{"compound": "Sr2YAlS5 (strontium yttrium aluminum sulfide)", "space_group": "Cmc21", "method": "r²SCAN", "remark": "without LO-TO splitting", "highest zone-center phonon frequency [cm-1]": 515}
{"compound": "YAuTe2 (yttrium gold telluride)", "space_group": "Amm2", "method": "r2SCAN+rVV10", "remark": "has imaginary modes; without LO-TO splitting", "highest zone-center phonon frequency [cm-1]": 166}